Calculated properties

| Formula | Symmetry | Functional | Result |
|---|---|---|---|
| SnAuAc | #216 | r²SCAN | unit-cell volume (Z = 4) 368.4 Å³ |
| Al2Ru | #139 | r²SCAN | unit-cell volume (6 atoms) 82.22 Å³; volume per atom 13.70 Å³ |
| Au3Ag2 | C2/m | r²SCAN | unit-cell volume (Z = 2) 174.2 Å³; volume per atom 17.42 Å³ |
| Mo2VNb | #225 | vdW-DF-C09 | unit-cell volume 244.7 Å³; number of formula units Z 4; volume per atom 15.30 Å³ |
| CrMn2Si | #225 | PBE | unit-cell volume (16 atoms) 175.0 Å³ |
| SnC (tin carbide) | #160 | HSE06 | unit-cell volume (hexagonal axes, Z = 84) 2668 Å³ |
| Ru2IrNiAl4 | R-3m | PBE | unit-cell volume (hexagonal axes, Z = 3) 316.9 Å³ |
| CuNbO3 | R3c | r2SCANh | unit-cell volume (hexagonal axes) 330.9 Å³; number of formula units Z 6 |
| Tl2MnF5 | P4/mmm | PBEsol | unit-cell volume 146.5 Å³; number of atoms in the cell 8 |
| Pt3FeB2 | #42 | r²SCAN | unit-cell volume 281.8 Å³; number of atoms in the cell 24; volume per atom 11.74 Å³ |
| ordered Sn0.5Ge0.5 | #119 | LDA | unit-cell volume (4 atoms) 90.40 Å³; volume per atom 22.60 Å³ |
| GaIn4P2As3 | #8 | r²SCAN | unit-cell volume (20 atoms) 522.4 Å³ |
| Au7Ni | #225 | r²SCAN | unit-cell volume 535.0 Å³; number of formula units Z 4; volume per atom 16.72 Å³ |
| GaRhSe3 | #11 | HSE06+D3 | unit-cell volume (Z = 2) 229.5 Å³ |
| CdPt5P | P4/mmm | PBEsol | unit-cell volume (Z = 1) 108.1 Å³ |
| ordered Sc0.5Al0.5N | #65 | LDA | unit-cell volume 230.8 Å³; number of atoms in the cell 24; volume per atom 9.616 Å³ |
| Ge5Sn | #156 | MACE-MPA-0 (machine-learned potential) | unit-cell volume 151.4 Å³; number of formula units Z 1; volume per atom 25.23 Å³ |
| SnSi2 | #74 | PBEsol | unit-cell volume 291.1 Å³; number of atoms in the cell 12 |
| CdGeNBi | P3m1 | PET-MAD-S 1.6 (machine-learned potential) | unit-cell volume 93.17 Å³; number of formula units Z 1 |
| V2Pd | Fmmm | PBEsol | unit-cell volume 161.7 Å³; number of formula units Z 4; volume per atom 13.48 Å³ |
| CaSr2O3 | #164 | rSCAN | unit-cell volume 96.04 Å³; number of formula units Z 1 |
| Sr2TeI2 | #164 | PET-OMAD-S+D3(BJ) (machine-learned potential) | unit-cell volume 190.5 Å³; number of formula units Z 1 |
| HgMgSeS | #160 | r²SCAN | unit-cell volume (hexagonal axes) 312.1 Å³; number of atoms in the cell 12 |
| TiCu4GeS6 | #8 | r²SCAN | unit-cell volume 441.4 Å³; number of atoms in the cell 24 |